Ba(PF6)2 (barium hexafluorophosphate) (P1) by r2SCAN+rVV10 -> effective density of states in the valence band at 300 K 4.3e+21 cm^-3, E(VB) − E(VB−1) 0.01 eV
Fe3O4F2 (C2/m) by r2SCAN+U -> effective density of states in the valence band at 300 K 5.4e+19 cm^-3, VB1–VB2 splitting in the spin channel of the VBM 0.42 eV, absolute energy difference between the majority- and minority-spin VBMs 0.11 eV
Sr3Cr2O8 (P1) by r2SCAN+U -> effective density of states in the valence band at 300 K 2.1e+20 cm^-3, VB1–VB2 splitting in the spin channel of the VBM 0.13 eV, absolute energy difference between the majority- and minority-spin VBMs 2.31 eV
KTlNpCl6 (P-31c) by r2SCAN+rVV10 -> effective density of states in the valence band at 300 K 3.1e+20 cm^-3, VB1–VB2 splitting in the spin channel of the VBM 0.00 eV, absolute energy difference between the majority- and minority-spin VBMs 0.42 eV
Na2MnNpCl8 (P2/m) by r2SCAN+U+rVV10 -> effective density of states in the valence band at 300 K 1.1e+20 cm^-3, VB1–VB2 splitting in the spin channel of the VBM 0.32 eV, absolute energy difference between the majority- and minority-spin VBMs 0.87 eV
alpha-Ni2P2O7 (P21/c) by r2SCAN+U -> effective density of states in the valence band at 300 K 3.2e+20 cm^-3, VB1–VB2 splitting in the spin channel of the VBM 0.04 eV, absolute energy difference between the majority- and minority-spin VBMs 0.05 eV
C13H9CdN5S5 (P-1) by r2SCAN+rVV10 -> effective density of states in the valence band at 300 K 1.2e+21 cm^-3, E(VB) − E(VB−1) 0.00 eV
KPuSn2F8 (P-1) by DFT-r2SCAN -> effective density of states in the valence band at 300 K 4.6e+21 cm^-3, VB1–VB2 splitting in the spin channel of the VBM 0.00 eV, absolute energy difference between the majority- and minority-spin VBMs 2.24 eV
Cs5RuO4F2 (Amm2) by r2SCAN+rVV10 -> effective density of states in the valence band at 300 K 6.3e+20 cm^-3, VB1–VB2 splitting in the spin channel of the VBM 2.92 eV, absolute energy difference between the majority- and minority-spin VBMs 0.29 eV
Mn3OF5 (P-1) by r2SCAN+U -> effective density of states in the valence band at 300 K 1.7e+20 cm^-3, VB1–VB2 splitting in the spin channel of the VBM 0.12 eV, absolute energy difference between the majority- and minority-spin VBMs 0.26 eV
SrNi3Ti4O12 (Im-3) by r2SCAN+U -> effective density of states in the valence band at 300 K 5.5e+19 cm^-3, VB1–VB2 splitting in the spin channel of the VBM 0.00 eV, absolute energy difference between the majority- and minority-spin VBMs 0.80 eV
PbInNpCl6 (P-31c) by r2SCAN+rVV10 -> effective density of states in the valence band at 300 K 9.6e+20 cm^-3, VB1–VB2 splitting in the spin channel of the VBM 0.00 eV, absolute energy difference between the majority- and minority-spin VBMs 1.11 eV
LiMnFeF6 (P321) by r2SCAN+U -> effective density of states in the valence band at 300 K 1.2e+20 cm^-3, VB1–VB2 splitting in the spin channel of the VBM 0.00 eV, absolute energy difference between the majority- and minority-spin VBMs 2.07 eV
Cs3MoF8 (I-42m) by r2SCAN+U -> effective density of states in the valence band at 300 K 1.5e+21 cm^-3, VB1–VB2 splitting in the spin channel of the VBM 1.49 eV, absolute energy difference between the majority- and minority-spin VBMs 1.57 eV
HgCo(SeCN)4 (cobalt mercury selenocyanate) (I-4) by DFT-r2SCAN -> effective density of states in the valence band at 300 K 3.4e+20 cm^-3, VB1–VB2 splitting in the spin channel of the VBM 0.00 eV, absolute energy difference between the majority- and minority-spin VBMs 0.22 eV
C4H8CuN2O4 (P2_1/c) by r2SCAN+rVV10 -> effective density of states in the valence band at 300 K 3.1e+20 cm^-3, VB1–VB2 splitting in the spin channel of the VBM 0.01 eV, absolute energy difference between the majority- and minority-spin VBMs 0.08 eV
CsZnCrSe3 (P2_1/m) by r2SCAN+rVV10 -> effective density of states in the valence band at 300 K 4.4e+19 cm^-3, VB1–VB2 splitting in the spin channel of the VBM 0.09 eV, absolute energy difference between the majority- and minority-spin VBMs 0.15 eV
LiTlMoCl6 (C2) by r2SCAN+U+rVV10 -> effective density of states in the valence band at 300 K 5e+19 cm^-3, VB1–VB2 splitting in the spin channel of the VBM 0.38 eV, absolute energy difference between the majority- and minority-spin VBMs 0.14 eV
Li3Co9O16 (P1) by r2SCAN+U -> effective density of states in the valence band at 300 K 3.1e+20 cm^-3, VB1–VB2 splitting in the spin channel of the VBM 0.03 eV, absolute energy difference between the majority- and minority-spin VBMs 0.07 eV
Bi2O3(SeO4) (P1) by DFT-r2SCAN -> effective density of states in the valence band at 300 K 2.1e+20 cm^-3, VB1–VB2 splitting in the spin channel of the VBM 0.04 eV, absolute energy difference between the majority- and minority-spin VBMs 0.01 eV